When the crystalline MoZrC2–a-HfSiO4 interface, interfacial oxygen 2 nm⁻² is calculated with DFT-r2SCAN (remark: a learned potential made the glass), the work function of the parted electrode is 4.471 eV and the unrelaxed work of separation is 1.918 J/m².
When crystalline NbWC2 on amorphous HfO2 is calculated with DFT-r2SCAN (remark: a learned potential made the glass), the work function of the parted electrode is 3.883 eV and the unrelaxed work of separation is 1.734 J/m².
We ran DFT-r2SCAN on the largely disordered Ca–a-HfO2 interface, interfacial oxygen 4.5 nm⁻² (remark: a learned potential made the glass) and found that its work function of the parted electrode is 3.283 eV.
When the crystalline PdW–a-ZrO2 interface, interfacial oxygen 2 nm⁻² is calculated with DFT-r2SCAN (remark: a learned potential made the glass), the work function of the parted electrode is 5.266 eV and the unrelaxed work of separation is 2.796 J/m².